Simulation summary

When ScIn3Se6 (R3, #146) is calculated with DFT-r2SCAN, the min. optical phonon freq. at Γ (imag. as negative) is 54.76 cm^-1.
When Cs11RbO3 (Pmn2_1, #31) is calculated with r2SCAN+rVV10, the C44 is 0.7 GPa, the C55 is 0.6 GPa and the C66 is 0.9 GPa.
When OsBeGe (Fdd2, #43) is calculated with MPB, on r2SCAN with the gap of HSE06, the smallest distance between the centers of two waveguides for 1550 nm light is 718 nm.
We ran HSE06 with spin–orbit coupling on p-type carriers in Y11Nb3O24 (P1, #1) (remark: The holes are so heavy that they may hop rather than move in bands, which the calculation assumes) and found that its max. power factor/τ (T = 300 K) is 6.3 ×10¹⁰ W/(m K² s), its max. power factor/τ (T = 600 K) is 6.4 ×10¹⁰ W/(m K² s) and its max. power factor/τ (T = 900 K) is 6.2 ×10¹⁰ W/(m K² s).
When La6NiSb2 (P-62m) is calculated with r2SCAN+rVV10, the density of states at the Fermi level with spin-orbit coupling is 0.84 per eV per atom.
When CsRb3Hg4Br12 (R32) is calculated with r2SCAN+rVV10, the mean net atomic charge of Cs from Bader analysis is 0.88 e, the mean net atomic charge of Rb from Bader analysis is 0.86 e, the mean net atomic charge of Hg from Bader analysis is 0.69 e and the mean net atomic charge of Br from Bader analysis is -0.52 e.
When AgTe3 (I4/mmm, #139) is calculated with r2SCAN+rVV10, the average QTAIM atomic volume of Ag is 21.5 Å³ and the average QTAIM atomic volume of Te is 30.5 Å³.
When CsPb2TiCl8 (P-1, #2) is calculated with r2SCAN+U+rVV10, the Vzz at the Ti nucleus is 8.06 ×10²¹ V/m², the Ti quadrupolar asymmetry parameter ηQ is 0.33, the magnitude of the Ti quadrupole coupling constant is 48.1 MHz and the highest zero-field quadrupole resonance frequency of the Ti nuclei is 10.2 MHz.
We ran r2SCAN+rVV10 on recoil-free γ-ray resonance absorption by neptunium-237 in TbNpPo4 (Imm2, #44) and found that its δ(Np) relative to NpAl2 is 21 mm/s.
When La4MgAgPb2 (P4/mmm, #123) (1 + 1 superlattice) is calculated with PET-MAD-S 1.6 (machine-learned potential), the volume is 31 A^3/atom.
We ran DFT-r2SCAN on La4RhAg3 (P4/mmm, #123) and found that its free-carrier plasma energy without interband screening is 3.99 eV, its smallest eigenvalue of the unscreened plasma frequency tensor is 3.85 eV, its lowest volume plasmon energy Ep is 10.82 eV, its solar-weighted absorptance of an optically thick sample is 42 %, its light transmittance τv of a 10 nm layer is 29 % and its width of the hyperbolic region is 0.00 eV.
We ran r2SCAN+rVV10 on recoil-free γ-ray resonance absorption by tin-119 in Ba2SrSnN (P4/mmm, #123) and found that its Sn isomer shift relative to CaSnO3 or SnO2 is 1.97 mm/s, its quadrupole splitting (QS) at the Sn site is -0.59 mm/s, its Vzz at the Sn nucleus is 6.97 ×10²¹ V/m² and its Sn quadrupolar asymmetry parameter ηQ is 0.33.